Simulation summary

HSE run on SrTa2Si2C (#123) finished: lowest zone-center optical phonon frequency (negative if imaginary) = 120.8 cm⁻¹
GGA-PBEsol run on ordered Cs0.8K0.2H (#166) finished: lowest zone-center optical phonon frequency (negative if imaginary) = 26.11 cm⁻¹, mean electronic dielectric constant ε∞ = 3.256, isotropically averaged refractive index n(λ → ∞) = 1.804, refractive index difference ne − no = 0.007
PET-OMat-S (machine-learned potential) run on CoCu3 (#166), on the lattice of CoPt3 finished: lowest zone-center optical phonon frequency (negative if imaginary) = 53.83 cm⁻¹
r²SCAN run on beta-Ga2O3 (#12), +2% uniaxial strain along [010] finished: lowest zone-center optical phonon frequency (negative if imaginary) = 110.0 cm⁻¹, lattice thermal conductivity (κxx + κyy + κzz)/3 at 300 K = 14.61 W/m·K, isotropic average of the lattice thermal conductivity tensor at 300 K in the absence of isotopic disorder = 14.73 W/m·K; vs experiment: unstrained Ga2O3 (β, C2/m): thermal conductivity = 21 W/(m K)
r²SCAN run on ScSeF (#194) finished: lowest zone-center optical phonon frequency (negative if imaginary) = 94.81 cm⁻¹, lattice thermal conductivity (κxx + κyy + κzz)/3 at 300 K = 2.007 W/m·K, κL perpendicular to c at 300 K = 1.863 W/m·K, c-axis lattice thermal conductivity at 300 K = 2.296 W/m·K, isotropic average of the lattice thermal conductivity tensor at 300 K in the absence of isotopic disorder = 2.018 W/m·K
GGA-PBEsol run on LaIr (R-3m), on the lattice of LaCo finished: lowest zone-center optical phonon frequency (negative if imaginary) = 79.31 cm⁻¹
GGA-PBEsol run on NaAu2AlF6 (#148) finished: lowest zone-center optical phonon frequency (negative if imaginary) = -41.75 cm⁻¹
PET-OMAD-S (machine-learned potential) run on Pb3CdTe4 (#47), +1% biaxial strain in the (001) plane finished: lowest zone-center optical phonon frequency (negative if imaginary) = -37.05 cm⁻¹
r²SCAN run on MnZn2CoSe4 (#111), +0.75% uniaxial strain along [001] finished: lowest zone-center optical phonon frequency (negative if imaginary) = 64.93 cm⁻¹
PET-OMAD-S (machine-learned potential) run on BaInAl (#139) finished: lowest zone-center optical phonon frequency (negative if imaginary) = 60.78 cm⁻¹
HSE run on TiO2 (Pna21) finished: lowest zone-center optical phonon frequency (negative if imaginary) = 24.77 cm⁻¹
PET-OMat-S (machine-learned potential) run on NiRhAl4 (#65) finished: lowest zone-center optical phonon frequency (negative if imaginary) = -65.46 cm⁻¹
PET-MAD-S 1.6 (machine-learned potential) run on ordered Sn0.25Ge0.125Si0.625 (#38) finished: lowest zone-center optical phonon frequency (negative if imaginary) = 57.63 cm⁻¹
HSE run on NaBO2 (#36) finished: lowest zone-center optical phonon frequency (negative if imaginary) = 63.75 cm⁻¹
GFN1-xTB (tight binding) run on ordered Ge0.5Si1.5C3 (#8) (remark: doubtful: it relaxed to a cell whose proportions differ from the given one's by over 8%) finished: lowest zone-center optical phonon frequency (negative if imaginary) = 119.8 cm⁻¹
GGA-PBEsol run on RuAl2 (#139), -2.25% uniaxial strain along [110] finished: lowest zone-center optical phonon frequency (negative if imaginary) = 255.1 cm⁻¹
MACE-MPA-0+D3(BJ) (machine-learned potential) run on Ba2ZnO3 (#62), on the lattice of Sr2ZnO3 finished: lowest zone-center optical phonon frequency (negative if imaginary) = 48.69 cm⁻¹
GGA-PBEsol run on WC-type WN, +2% biaxial strain in the (10-10) plane, other dimensions held finished: lowest zone-center optical phonon frequency (negative if imaginary) = 414.7 cm⁻¹
SevenNet-l3i5 (machine-learned potential) run on MoTi5C4Si2 (#156) finished: lowest zone-center optical phonon frequency (negative if imaginary) = 68.08 cm⁻¹
r²SCAN run on CaYIr2Ga (#44) finished: lowest zone-center optical phonon frequency (negative if imaginary) = 89.07 cm⁻¹
GGA-PBEsol run on MoNiGe (#187) finished: lowest zone-center optical phonon frequency (negative if imaginary) = 98.95 cm⁻¹
r²SCAN run on Hg3BeSeTe3 (Pmm2) finished: lowest zone-center optical phonon frequency (negative if imaginary) = 16.17 cm⁻¹
GGA-PBEsol run on Zn2GeSiN4 (Pm) finished: lowest zone-center optical phonon frequency (negative if imaginary) = 112.8 cm⁻¹
GGA-PBEsol run on AlBN2 (#115) finished: lowest zone-center optical phonon frequency (negative if imaginary) = 423.5 cm⁻¹, lattice thermal conductivity (κxx + κyy + κzz)/3 at 300 K = 114.7 W/m·K, κL perpendicular to c at 300 K = 122.9 W/m·K, isotropic average of the lattice thermal conductivity tensor at 300 K in the absence of isotopic disorder = 117.5 W/m·K
PET-MAD-S 1.6 (machine-learned potential) run on Cd2SrBr6 (P-62m) finished: lowest zone-center optical phonon frequency (negative if imaginary) = -90.57 cm⁻¹
r²SCAN run on In2AlGaS4 (Cm), +1% biaxial strain in the (010) plane finished: lowest zone-center optical phonon frequency (negative if imaginary) = 35.86 cm⁻¹, mean electronic dielectric constant ε∞ = 7.465, isotropically averaged refractive index n(λ → ∞) = 2.732
MACE-MPA-0 (machine-learned potential) run on CaAuCuSi2 (I-4m2) finished: lowest zone-center optical phonon frequency (negative if imaginary) = 66.88 cm⁻¹
GGA-PBEsol run on Li2GaF5 (P4/mmm) finished: lowest zone-center optical phonon frequency (negative if imaginary) = -278.3 cm⁻¹, mean electronic dielectric constant ε∞ = 1.961, isotropically averaged refractive index n(λ → ∞) = 1.400, refractive index difference ne − no = 0.031
r²SCAN run on KRbTl2O2 (Cm), -1.6% biaxial strain in the (010) plane finished: lowest zone-center optical phonon frequency (negative if imaginary) = 52.83 cm⁻¹, mean electronic dielectric constant ε∞ = 4.601, isotropically averaged refractive index n(λ → ∞) = 2.145
PET-MAD-S 1.6 (machine-learned potential) run on ordered LiCd0.5Zn0.5Sb (#160) finished: lowest zone-center optical phonon frequency (negative if imaginary) = 41.29 cm⁻¹, lattice thermal conductivity (κxx + κyy + κzz)/3 at 300 K = 3.662 W/m·K, κL perpendicular to c at 300 K = 3.843 W/m·K, c-axis lattice thermal conductivity at 300 K = 3.299 W/m·K, isotropic average of the lattice thermal conductivity tensor at 300 K in the absence of isotopic disorder = 3.699 W/m·K
r²SCAN run on Ra2LaSbO6 (#148), -1.5% uniaxial strain along [11-20] (remark: doubtful) finished: lowest zone-center optical phonon frequency (negative if imaginary) = 23.84 cm⁻¹, mean electronic dielectric constant ε∞ = 4.064, isotropically averaged refractive index n(λ → ∞) = 2.016
GGA-PBEsol run on ordered Sc0.6Al0.4N (#166), +2% biaxial strain in the (0001) plane finished: lowest zone-center optical phonon frequency (negative if imaginary) = 117.1 cm⁻¹